compound & space group & theory & result \\
\hline
SrLaCuO4 & Cmmm & PET-OMAD-S (machine-learned potential) & cell volume V 366.0 Å³; number of atoms in the cell 28 \\
double perovskite Cs2NaBiCl6 & - & rVV10 & unit cell volume 1270 Å³; number of formula units Z 4 \\
ScHfIr2 & P4/mmm & SevenNet-l3i5 (machine-learned potential) & unit cell volume 69.89 Å³; number of atoms in the cell 4; volume per atom 17.47 Å³ \\
CoNi & R-3m & PBEsol & cell volume V (hexagonal axes, Z = 3) 62.36 Å³; volume per atom 10.39 Å³ \\
Sm3(BO3)S3 & P-1 & r²SCAN+rVV10 & volume of the conventional unit cell (20 atoms) 345.4 Å³; volume per atom 17.27 Å³ \\
LuPdSn & F-43m & r2SCAN & unit-cell volume (Z = 4) 276.8 Å³; volume per atom 23.07 Å³ \\
Sc3In2N5 & C2/m & PET-OMat-S+D3(BJ) (machine-learned potential) & cell volume V 236.4 Å³; number of formula units Z 2; volume per atom 11.82 Å³ \\
Na2AcIrH8 & P-3m1 & r2SCAN & unit cell volume 137.9 Å³; number of formula units Z 1 \\
ZnO & I4/m & PET-OMat-S+D3(BJ) (machine-learned potential) & unit cell volume 230.9 Å³; number of formula units Z 8 \\
SrRh2Zn & R-3m & optPBE-vdW & conventional cell volume (hexagonal axes, Z = 3) 273.2 Å³ \\
ordered MgAgGaSe1.5S1.5 & P1 & optB86b-vdW & unit-cell volume 284.0 Å³; number of atoms in the cell 12 \\
Cs4Au6S5 & P31m & PBE & cell volume V (15 atoms) 544.1 Å³ \\